Formula; Space group; Method; Result
Cs₄Au₃Tl; Pmm2; DFT (r2SCAN); "mean Cs Bader volume 43.5 Å3; mean Au Bader volume 42.1 Å3; mean Tl Bader volume 45.9 Å3"
AgCdInS₃; Cm; r2SCAN+rVV10; "mean Ag Bader volume 22.5 Å3; mean Cd Bader volume 20.4 Å3; mean In Bader volume 19.1 Å3; mean S Bader volume 28.4 Å3"
BaSr₂Pd₂; Cmc2₁; r2SCAN+rVV10; "mean Ba Bader volume 36.4 Å3; mean Sr Bader volume 31.7 Å3; mean Pd Bader volume 34.4 Å3"
CaMgIn; P4/nmm; DFT (r2SCAN); "mean Ca Bader volume 17.0 Å3; mean Mg Bader volume 10.1 Å3; mean In Bader volume 56.7 Å3"
HfIrGe; P6̄2m; DFT (r2SCAN); "mean Hf Bader volume 12.9 Å3; mean Ir Bader volume 22.2 Å3; mean Ge Bader volume 15.8 Å3"
La₂CoGaSb; P4/mmm; r2SCAN+rVV10; "mean La Bader volume 23.3 Å3; mean Co Bader volume 16.7 Å3; mean Ga Bader volume 21.4 Å3; mean Sb Bader volume 41.2 Å3"
PdAg2F; P-6m2; DFT (r2SCAN); "mean Pd Bader volume 16.6 Å3; mean Ag Bader volume 15.5 Å3; mean F Bader volume 11.0 Å3"
Sc11Al2Ge8; I4/mmm; DFT (r2SCAN); "mean Sc Bader volume 11.9 Å3; mean Al Bader volume 19.8 Å3; mean Ge Bader volume 29.3 Å3"
Ta₂Mo; I4/mmm; DFT (r2SCAN); "mean Ta Bader volume 16.8 Å3; mean Mo Bader volume 17.8 Å3"
Na3Th2PaTe6; C2/m; r2SCAN+rVV10; "mean Na Bader volume 9.9 Å3; mean Th Bader volume 25.3 Å3; mean Pa Bader volume 25.6 Å3; mean Te Bader volume 46.1 Å3"
Fr₅NaBr₆; C2/m; r2SCAN+rVV10; "mean Fr Bader volume 45.6 Å3; mean Na Bader volume 11.3 Å3; mean Br Bader volume 47.9 Å3"
Cs₂Hg₃Cl₈; C2/m; r2SCAN+rVV10; "mean Cs Bader volume 37.3 Å3; mean Hg Bader volume 23.3 Å3; mean Cl Bader volume 32.4 Å3"